[DFT-r2SCAN] LaCuOS (#129): unit cell volume (Z = 2) = 134.8 Å³
[DFT-PBEsol] FeB-type LaSi (Pnma): conventional cell volume (8 atoms) = 198.1 Å³
[r2SCAN+rVV10] Cs2NaMoBr6 (#225): volume of the unit cell = 1296 Å³, number of atoms in the cell = 40, volume per atom = 32.39 Å³
[DFT-HSE06] In2Ga4PAs5 (Pmm2): unit cell volume (Z = 1) = 290.5 Å³
[DFT-PBEsol] ScNiTiSi2 (C2/m): cell volume V (Z = 4) = 292.5 Å³
[DFT-HSE06] Sn4Ge4SeSTe6 (#6): cell volume = 456.5 Å³, number of formula units Z = 1, volume per atom = 28.53 Å³
[DFT-r2SCAN] BaLaZn2Si2 (#164): unit-cell volume (6 atoms) = 147.8 Å³
[DFT-r2SCAN] MgZn4Te2Se3 (#1): unit cell volume = 257.5 Å³, number of formula units Z = 1
[r2SCAN+D3(BJ)] LaFBr2 (#194): unit-cell volume (8 atoms) = 215.3 Å³, volume per atom = 26.91 Å³
[DFT-r2SCAN] CdZnSi2As4 (I-4): cell volume = 362.7 Å³, number of formula units Z = 2, volume per atom = 22.67 Å³
[rev-vdW-DF2] TeAsBr (#156): cell volume V = 86.01 Å³, number of formula units Z = 1
[PET-OMAD-S (machine-learned potential)] Mg2PtAg (#225): cell volume = 261.8 Å³, number of atoms in the cell = 16
[WC] Cu8SiGe (#83): cell volume V = 118.3 Å³, number of atoms in the cell = 10, volume per atom = 11.83 Å³
[DFT-r2SCAN] Sc2InGa (#47): unit-cell volume = 81.84 Å³, number of atoms in the cell = 4
[DFT (LDA)] PbSnF2Cl2 (P4mm): volume of the unit cell (6 atoms) = 111.8 Å³
[DFT-r2SCAN] Cr5Se5S2Cl (#8): unit-cell volume (26 atoms) = 520.8 Å³, volume per atom = 20.03 Å³